[hybrid DFT (HSE06)] InAl3P4 (P3m1): theoretical band gap = 2.2 eV
[r²SCAN+rVV10 with HSE06 band edges] hexagonal BN(0001) on top of CdCl2(0001): VBM of BN relative to CdCl2 = 2.05 eV, CBM of BN relative to CdCl2 = 2.71 eV
[the study of a defect (r²SCAN, along one configuration coordinate)] monoclinic ZrO2 (P21/c), point defect Sc_Zr: full width at half maximum of the defect emission at room temperature = 0.63 eV, defect electron-phonon coupling strength (Huang-Rhys S) = 19.3
[DFT (r2SCAN)] monoclinic La4FeOS6 (Cm): formation energy per atom = -2.4 eV/atom